Task: estimate the HSE06 with spin–orbit coupling result for LaZnSbO in P4/nmm.
Answer: intrinsic σ/τ along the a axis at room temperature 0.0016 ×10¹⁸ per Ω m s, intrinsic σ/τ along the a axis at 600 K 0.16 ×10¹⁸ per Ω m s, intrinsic σ/τ along the a axis at 900 K 0.99 ×10¹⁸ per Ω m s, undoped electrical conductivity over relaxation time along the c axis at room temperature 0.00014 ×10¹⁸ per Ω m s, undoped electrical conductivity over relaxation time along the c axis at 600 K 0.012 ×10¹⁸ per Ω m s and undoped electrical conductivity over relaxation time along the c axis at 900 K 0.058 ×10¹⁸ per Ω m s

Q: What does r²SCAN with spin–orbit coupling give for Pb2Te3 in C2/c (remark: The undoped crystal's own electrons and holes change the coefficient by 10 μV/K or more up to 10¹⁸ per cm³ at 300 K, up to 10¹⁹ at 600 K and up to 10²⁰ at 900 K, and the second set's often at heavier doping and lower temperature too. Those values hang on the gap, and on giving electrons and holes the same relaxation time. r2SCAN usually makes a gap too narrow. HSE06 gives these bands a gap of 0.42 eV)?
A: The ratio of electrical conductivity to relaxation time at room temperature without doping is 0.016 ×10¹⁸ per Ω m s, the ratio of electrical conductivity to relaxation time at 600 K without doping is 0.70 ×10¹⁸ per Ω m s and the ratio of electrical conductivity to relaxation time at 900 K without doping is 3.0 ×10¹⁸ per Ω m s.

Q: What does r²SCAN with spin–orbit coupling give for cristobalite-like GeSe2 in I-42d?
A: The intrinsic σ/τ along the a axis at 900 K is 0.00013 ×10¹⁸ per Ω m s and the undoped electrical conductivity over relaxation time along the c axis at 900 K is 0.00015 ×10¹⁸ per Ω m s.

Task: estimate the r²SCAN with spin–orbit coupling result for perovskite SrTaO2N in I4/mcm (remark: The undoped crystal's own electrons and holes change the coefficient by 10 μV/K or more up to 10¹⁸ per cm³ at 900 K, and the second set's often at heavier doping and lower temperature too. Those values hang on the gap, and on giving electrons and holes the same relaxation time. r2SCAN usually makes a gap too narrow. HSE06 gives these bands a gap of 1.94 eV).
Answer: ratio of electrical conductivity to relaxation time at 600 K without doping 0.00015 ×10¹⁸ per Ω m s and ratio of electrical conductivity to relaxation time at 900 K without doping 0.013 ×10¹⁸ per Ω m s

Q: What does HSE06 with spin–orbit coupling give for KCu3Se2 in C2/m?
A: The ratio of electrical conductivity to relaxation time at 600 K without doping is 0.00033 ×10¹⁸ per Ω m s and the ratio of electrical conductivity to relaxation time at 900 K without doping is 0.015 ×10¹⁸ per Ω m s.

Task: estimate the HSE06 with spin–orbit coupling result for OsAl2 in I4/mmm.
Answer: intrinsic σ/τ along the a axis at 600 K 0.00037 ×10¹⁸ per Ω m s, intrinsic σ/τ along the a axis at 900 K 0.022 ×10¹⁸ per Ω m s, undoped electrical conductivity over relaxation time along the c axis at 600 K 0.00076 ×10¹⁸ per Ω m s and undoped electrical conductivity over relaxation time along the c axis at 900 K 0.045 ×10¹⁸ per Ω m s

Task: estimate the r²SCAN with spin–orbit coupling result for Cu2ZrTeS2 in C2/m (remark: The undoped crystal's own electrons and holes change the coefficient by 10 μV/K or more up to 10¹⁹ per cm³ at 600 K and up to 10¹⁹ at 900 K, and the second set's often at heavier doping and lower temperature too. Those values hang on the gap, and on giving electrons and holes the same relaxation time. r2SCAN usually makes a gap too narrow. HSE06 gives these bands a gap of 0.65 eV).
Answer: ratio of electrical conductivity to relaxation time at room temperature without doping 0.017 ×10¹⁸ per Ω m s, ratio of electrical conductivity to relaxation time at 600 K without doping 0.52 ×10¹⁸ per Ω m s and ratio of electrical conductivity to relaxation time at 900 K without doping 2.0 ×10¹⁸ per Ω m s

Q: What does HSE06 with spin–orbit coupling give for CuSi2P3 in Cc?
A: The ratio of electrical conductivity to relaxation time at 600 K without doping is 0.00073 ×10¹⁸ per Ω m s and the ratio of electrical conductivity to relaxation time at 900 K without doping is 0.033 ×10¹⁸ per Ω m s.

Task: estimate the r²SCAN with spin–orbit coupling result for BaPt2S4 in P2_1/m (remark: The undoped crystal's own electrons and holes change the coefficient by 10 μV/K or more up to 10¹⁸ per cm³ at 900 K, and the second set's often at heavier doping and lower temperature too. Those values hang on the gap, and on giving electrons and holes the same relaxation time. r2SCAN usually makes a gap too narrow. HSE06 gives these bands a gap of 2.12 eV).
Answer: σ/τ in the direction of maximum conductivity at zero doping and T = 900 K 0.0036 ×10¹⁸ per Ω m s, second-largest eigenvalue of the σ/τ tensor at zero doping and 900 K 0.0018 ×10¹⁸ per Ω m s and intrinsic conductivity per relaxation time σ/τ at 900 K along the least conductive axis 0.0013 ×10¹⁸ per Ω m s

Task: estimate the r²SCAN with spin–orbit coupling result for SrErCuS3 in Cmcm.
Answer: ratio of electrical conductivity to relaxation time at 900 K without doping 0.00043 ×10¹⁸ per Ω m s

Q: What does HSE06 with spin–orbit coupling give for NbSe2Br2 in P-1?
A: The ratio of electrical conductivity to relaxation time at 900 K without doping is 0.00012 ×10¹⁸ per Ω m s.

Task: estimate the r²SCAN with spin–orbit coupling result for PrCuPb in P6_3/mmc (remark: The undoped crystal's own electrons and holes change the coefficient by 10 μV/K or more up to 10²¹ per cm³ at 300 K, up to 10²¹ at 600 K and up to 10²¹ at 900 K, and the second set's often at heavier doping and lower temperature too. Those values, of which some even have their sign reversed, hang on the overlap, and on giving electrons and holes the same relaxation time. r2SCAN can close a real gap. In the DFT code and without spin-orbit coupling, HSE06 gives these bands no gap).
Answer: ratio of electrical conductivity to relaxation time at room temperature without doping 120 ×10¹⁸ per Ω m s, ratio of electrical conductivity to relaxation time at 600 K without doping 120 ×10¹⁸ per Ω m s and ratio of electrical conductivity to relaxation time at 900 K without doping 120 ×10¹⁸ per Ω m s

Task: estimate the r²SCAN with spin–orbit coupling result for Sr2Ca3P4 in P2_1/c (remark: The undoped crystal's own electrons and holes change the coefficient by 10 μV/K or more up to 10¹⁹ per cm³ at 900 K, and the second set's often at heavier doping and lower temperature too. Those values hang on the gap, and on giving electrons and holes the same relaxation time. r2SCAN usually makes a gap too narrow. HSE06 gives these bands a gap of 1.53 eV).
Answer: ratio of electrical conductivity to relaxation time at 600 K without doping 0.00051 ×10¹⁸ per Ω m s and ratio of electrical conductivity to relaxation time at 900 K without doping 0.030 ×10¹⁸ per Ω m s

Task: estimate the HSE06 with spin–orbit coupling result for RhSnS in P21/c.
Answer: ratio of electrical conductivity to relaxation time at room temperature without doping 0.00017 ×10¹⁸ per Ω m s, ratio of electrical conductivity to relaxation time at 600 K without doping 0.080 ×10¹⁸ per Ω m s and ratio of electrical conductivity to relaxation time at 900 K without doping 0.79 ×10¹⁸ per Ω m s

Task: estimate the r²SCAN with spin–orbit coupling result for Au2TeS in Cm (remark: The undoped crystal's own electrons and holes change the coefficient by 10 μV/K or more up to 10²⁰ per cm³ at 300 K, up to 10²¹ at 600 K and up to 10²¹ at 900 K, and the second set's often at heavier doping and lower temperature too. Those values, of which some even have their sign reversed, hang on the overlap, and on giving electrons and holes the same relaxation time. r2SCAN can close a real gap. HSE06 gives these bands no gap).
Answer: σ/τ in the direction of maximum conductivity at zero doping and T = 300 K 33 ×10¹⁸ per Ω m s, σ/τ in the direction of maximum conductivity at zero doping and T = 600 K 40 ×10¹⁸ per Ω m s, σ/τ in the direction of maximum conductivity at zero doping and T = 900 K 48 ×10¹⁸ per Ω m s, second-largest eigenvalue of the σ/τ tensor at zero doping and 300 K 30 ×10¹⁸ per Ω m s, second-largest eigenvalue of the σ/τ tensor at zero doping and 600 K 37 ×10¹⁸ per Ω m s and second-largest eigenvalue of the σ/τ tensor at zero doping and 900 K 45 ×10¹⁸ per Ω m s

Task: estimate the HSE06 with spin–orbit coupling result for As2Te5 in C2/m.
Answer: σ/τ in the direction of maximum conductivity at zero doping and T = 300 K 7.3 ×10¹⁸ per Ω m s, σ/τ in the direction of maximum conductivity at zero doping and T = 600 K 10 ×10¹⁸ per Ω m s, σ/τ in the direction of maximum conductivity at zero doping and T = 900 K 17 ×10¹⁸ per Ω m s, second-largest eigenvalue of the σ/τ tensor at zero doping and 300 K 6.2 ×10¹⁸ per Ω m s, second-largest eigenvalue of the σ/τ tensor at zero doping and 600 K 9.8 ×10¹⁸ per Ω m s and second-largest eigenvalue of the σ/τ tensor at zero doping and 900 K 13 ×10¹⁸ per Ω m s